Simulation summary

ScNi3Zn9 in C2/m, monoclinic | DFT (r2SCAN) | worst-axis ρ_0λ: 17.6 ×10⁻¹⁶ Ω m²